Calculated properties

r²SCAN gives CaIn2Pb (space group P4/mmm) a net moment per formula unit of 0.00 μB. r²SCAN predicts that BaAg2 (space group P6/mmm) has a net moment per formula unit of 0.00 μB. r2SCAN+rVV10 predicts that KAuTe (space group Pmma) has a net moment per formula unit of 0.00 μB. HSE06+D3 predicts that rhombohedral Li6SrBi2Te (space group R3m) has a net moment per formula unit of 0.00 μB. r²SCAN predicts that tetragonal LuGaO (space group P42/mmc) has a net moment per formula unit of 0.00 μB. PBE+U gives Ca2NiOsO6 (space group P21/c) a net moment per formula unit of 0.00 μB. r²SCAN predicts that K3Na2Mn2I9 (space group R3) has a net moment per formula unit of 10.00 μB. GGA-PBE predicts that orthorhombic Sc3Co4Ge4 (space group Immm) has a net moment per formula unit of 0.00 μB. BEEF-vdW predicts that Ir3Co4 (space group Imm2) (remark: not the ground state) has a net moment per formula unit of 6.51 μB. r2SCAN+U predicts that monoclinic Na2MgMnO4 (space group P2/c) has a net moment per formula unit of 0.00 μB. HSEsol gives rhombohedral AgSnSe2 (space group R-3m) a net moment per formula unit of 0.00 μB. HSE06 predicts that tetragonal NaPbSmO4 (space group P4122) (remark: 4f moments left out) has a net moment per formula unit of 0.00 μB. r²SCAN predicts that cubic MgCu (space group Pm-3m) has a net moment per formula unit of 0.00 μB. r²SCAN predicts that Co3MoN4 (space group R3m) has a net moment per formula unit of 0.00 μB. GGA-PBEsol gives perovskite LaNiO3 (space group R-3c) a net moment per formula unit of 0.25 μB. r2SCANh predicts that trigonal SrZn2N2 (space group P-3m1) has a net moment per formula unit of 0.00 μB. r2SCAN+rVV10 gives GdThO2N (space group P3m1) a net moment per formula unit of 0.00 μB. r²SCAN gives ScTaC (space group P-3m1) a net moment per formula unit of 0.00 μB. r2SCAN+rVV10 predicts that hexagonal CsHgBr3 (space group P63/mmc) has a net moment per formula unit of 0.00 μB. r²SCAN predicts that Hf3Co2RhAl3 (space group P-62m) has a net moment per formula unit of 0.00 μB. r²SCAN gives tetragonal WGeSi (space group P4/nmm) a net moment per formula unit of 0.00 μB. HSE06+D3(BJ) predicts that monoclinic VF2Cl2 (space group P2/c) has a net moment per formula unit of 1.0 μB. HSE06 gives HfIrCoIn (space group F-43m) (remark: other calculations of this phase find no net moment) a net moment per formula unit of 1.01 μB. r²SCAN gives monoclinic Li2Mn3Cl2F8 (space group Cm) a net moment per formula unit of 0.00 μB.